Computed values

With SevenNet-0 (machine-learned potential), we obtain for Mn₁₃Fe₃ (Amm2) a unit cell volume of 342.6 Å³, a number of atoms in the cell of 32 and a volume per atom of 10.71 Å³.